DFT results

Compound; Symmetry; Method; Result
CoO6Pa2; Immm; r2SCAN+U; unit cell volume (Z = 2) 221.4 Å³
strontium dialuminate; C2/c; DFT-r2SCAN; "unit cell volume 628.3 Å³; number of atoms in the cell 48; volume per atom 13.09 Å³"
CoFeS2; P-4m2; r2SCAN+D3(BJ); unit cell volume (Z = 1) 61.86 Å³
Co2Ge3PtTi3; R32; HSEsol; unit cell volume (hexagonal axes, 27 atoms) 375.8 Å³